YbLiTe₂ (Imma) | PBEsol | cell volume V: 850.9 Å³ | number of formula units Z: 8
VTiB₃ (Cmcm) | r²SCAN | unit-cell volume: 173.8 Å³ | number of atoms in the cell: 20